Computed values

compound; space group; case; theory; result
Cl2Gd; #160; -; HSE06+D3; calculated energy band gap 1.2 eV
Ca2Lu2O5; #63; -; HSE06; calculated minimum direct energy gap 5.27 eV
GeSSe; #156; two-dimensional (2D) nanosheet, 1-layer; PBE+D3(BJ); cleavage energy 0.4 J m⁻²
O3TlY; #148; -; r²SCAN; ΔEf -2.3 eV per atom